CaCo<sub>3</sub>P<sub>2</sub> [C2/m] | DFT (r2SCAN) | distance to the convex hull: 64 meV/atom | crystal binding energy relative to isolated atoms: 4.49 eV atom⁻¹ | density of states at the Fermi level: 0.34 per eV per atom | unenhanced Sommerfeld coefficient γ: 4.86 mJ/(mol K²) | density ρ: 5.67 g cm⁻³
As<sub>5</sub>Ca<sub>2</sub>Cu<sub>6</sub> [I4/mmm] | DFT (r2SCAN) | distance to the convex hull: 23 meV/atom | crystal binding energy relative to isolated atoms: 3.65 eV atom⁻¹ | density of states at the Fermi level: 0.22 per eV per atom | unenhanced Sommerfeld coefficient γ: 6.8 mJ/(mol K²) | density ρ: 6.25 g cm⁻³
AgAu<sub>2</sub>Gd<sub>2</sub>Mg<sub>3</sub>Y [Amm2] | DFT (r2SCAN) | distance to the convex hull: 0.0 meV/atom | crystal binding energy relative to isolated atoms: 3.57 eV atom⁻¹ | density of states at the Fermi level: 0.71 per eV per atom | unenhanced Sommerfeld coefficient γ: 15.12 mJ/(mol K²) | density ρ: 7.79 g cm⁻³ | formation energy per atom including spin-orbit coupling: -0.589 eV atom⁻¹
Cu12Ga3Si [P4/mmm] | DFT (r2SCAN) | distance to the convex hull: 18 meV/atom | crystal binding energy relative to isolated atoms: 3.83 eV atom⁻¹ | density of states at the Fermi level: 0.28 per eV per atom | unenhanced Sommerfeld coefficient γ: 10.7 mJ/(mol K²) | density ρ: 8.64 g cm⁻³
Pt<sub>3</sub>YZn<sub>2</sub> [P6<sub>3</sub>/mmc] | DFT (r2SCAN) | distance to the convex hull: 15 meV/atom | crystal binding energy relative to isolated atoms: 4.92 eV atom⁻¹ | density of states at the Fermi level: 0.39 per eV per atom | unenhanced Sommerfeld coefficient γ: 5.52 mJ/(mol K²) | density ρ: 13.19 g cm⁻³ | formation energy per atom including spin-orbit coupling: -0.869 eV atom⁻¹
GePdTm [Imm2] | DFT (r2SCAN) | distance to the convex hull: 0.0 meV/atom | density of states at the Fermi level: 0.34 per eV per atom | unenhanced Sommerfeld coefficient γ: 2.40 mJ/(mol K²) | density ρ: 10.29 g cm⁻³
Au<sub>4</sub>Si<sub>3</sub>Y<sub>2</sub>Zn [P-4m2] | DFT (r2SCAN) | distance to the convex hull: 14 meV/atom | crystal binding energy relative to isolated atoms: 4.36 eV atom⁻¹ | density of states at the Fermi level: 0.28 per eV per atom | unenhanced Sommerfeld coefficient γ: 6.5 mJ/(mol K²) | density ρ: 9.97 g cm⁻³ | formation energy per atom including spin-orbit coupling: -0.652 eV atom⁻¹
InMgSr<sub>4</sub> [P4/mmm] | DFT (r2SCAN) | distance to the convex hull: 49 meV/atom | crystal binding energy relative to isolated atoms: 2.09 eV atom⁻¹ | density of states at the Fermi level: 0.58 per eV per atom | unenhanced Sommerfeld coefficient γ: 8.22 mJ/(mol K²) | density ρ: 3.22 g cm⁻³